First-principles data

Si2N2O, migration of the C_N–V_N pair, orthorhombic, charge state 0 | HSE06 (remark: this method missed its lab check) | migration barrier (along [0 0 1]): 5.72 eV
ZnO, S migration by the vacancy mechanism, wurtzite, on O's site, paired with a vacancy of O, charge 0 | HSE06 (remark: In r2SCAN, at the highest saddle, a mostly filled level lies 0.18 eV above the host's conduction edge, so with that method's gap the defect may not hold this charge there; this method missed its lab check) | migration barrier (within the (0 0 1) plane): 2.93 eV
hexagonal WS2 (P6_3/mmc), migration of the Ru interstitial, bulk 2H, charge state 0, unpaired electrons: 2 | HSE06 | migration barrier (within the (0 0 1) plane): 0.87 eV
InGaZnO4 (P2/m), Sb migration by the interstitial mechanism, ordered crystalline, charge +3 | HSE06 (remark: In r2SCAN a form with the displaced host atom further from the guest, or the host further rearranged, lies up to 0.3 eV below the lowest compact form) | migration barrier (along [0 1 0]): 1.50 eV
Si, migration of the As_Si–V_Si pair, diamond-cubic, charge state 0, unpaired electrons: 1 | r²SCAN (remark: this method missed its lab check) | migration barrier (in all three dimensions): 1.13 eV
C, Be migration by the interstitial mechanism, diamond-cubic, charge +2 | CCSD(T) embedded in RPA+ | migration barrier (in all three dimensions): 1.41 eV
WSe2, migration of the Ni interstitial, bulk 2H, charge state 0 | HSE06 (remark: this method missed its lab check) | migration barrier (within the (0 0 1) plane): 1.16 eV
AgInSe2 (R-3m), Ag migration by the vacancy mechanism, path: the easiest | r2SCAN on a learned potential's paths | migration barrier: 0.14 eV
monoclinic ZrO2 (P2_1/c), migration of the Fe interstitial, monoclinic, charge state 0, unpaired electrons: 2 | r²SCAN | migration barrier (within the (1 0 0) plane): 2.19 eV | upper bound on the migration barrier (in all three dimensions): 2.73 eV
SrTiO3, Ti diffusion via vacancies, tetragonal, charge state -4 | HSE06 (remark: The elastic band doubled back on itself, so its highest point may not be the hop's lowest saddle; not checked against measurements) | migration barrier (one hop, over the second shortest distance, 3.91 Å): 5.04 eV
D03 Ta3W (Fm-3m), migration of the Ta interstitial, path: the easiest | r2SCAN on a learned potential's paths | migration barrier: 0.31 eV
SnO2, Na migration by the interstitial mechanism, rutile, charge +1 | RPA+ on r2SCAN's orbitals (remark: this method missed its lab check) | migration barrier (along [0 0 1]): 0.26 eV
2H-MoTe2, migration of the Te interstitial, path: the easiest | r2SCAN+rVV10 on a learned potential's paths | migration barrier: 0.16 eV
GeO2 (P42/mnm), Cu migration by the interstitial mechanism, rutile, charge +1 | r²SCAN | migration barrier (along [0 0 1]): 0.10 eV | upper bound on the migration barrier (in all three dimensions): 1.46 eV
ZrSiO4, migration of the Li interstitial, zircon-type, charge state +1 | RPA+ on r2SCAN's orbitals (remark: this method missed its lab check) | migration barrier (along [0 0 1]): 0.07 eV
SiC, migration of the W interstitial, 4H, charge state 0 | RPA+ on HSE06's orbitals (remark: this method missed its lab check) | migration barrier (within the (0 0 1) plane): 3.25 eV
Ir (Fm-3m), He migration by the interstitial mechanism, fcc | r²SCAN | migration barrier (in all three dimensions): 0.16 eV
InP, migration of the As_P–V_P pair, zinc-blende, charge state -1 | r²SCAN (remark: this method missed its lab check) | migration barrier (in all three dimensions): 2.15 eV
cubic CaF2 (Fm-3m), migration of the B interstitial, fluorite-type, charge state +3 | HSE06 (remark: 1 of the search's elastic bands or relaxations gave no result, which could hide a lower path) | migration barrier (in all three dimensions): 0.85 eV
Ga2O3 (C2/m), Cr migration by the interstitial mechanism, β-phase, charge +3, unpaired electrons: 3 | r²SCAN (remark: In r2SCAN a form with the displaced host atom further from the guest, or the host further rearranged, lies up to 0.3 eV below the lowest compact form; By the program's test, r2SCAN's top is a crossing of two electronic states, and not a smooth saddle) | migration barrier (along [0 0 1]): 1.43 eV
HfO2, migration of the Be interstitial, monoclinic, charge state +2 | RPA+ on r2SCAN's orbitals (remark: this method missed its lab check) | migration barrier (along [0 0 1]): 0.64 eV
monoclinic AgPO3 (P2_1/c), Ag diffusion via vacancies, ion charge: 1, path: the easiest | HSE06 on a learned potential's paths | migration barrier: 0.51 eV
LiTaO3, migration of the Cl interstitial, rhombohedral, charge state +1 | RPA+ on HSE06's orbitals (remark: this method missed its lab check) | migration barrier (in all three dimensions): 0.99 eV
hexagonal Sr3Co(CN)3 (P6_3/m), migration of the Sr interstitial, ion charge: 2, path: the easiest | r2SCAN on a learned potential's paths | migration barrier: 0.88 eV